1. potassium hexafluorotitanate(IV) (space group P6<sub>3</sub>mc): r2SCAN meta-GGA (remark: signs depend on the cell's orientation) lattice-mediated part of the Pockels coefficient r<sub>13</sub> -0.56 pm/V, lattice-mediated part of the Pockels coefficient r<sub>51</sub> 0.29 pm/V, lattice-mediated part of the Pockels coefficient r<sub>33</sub> -0.17 pm/V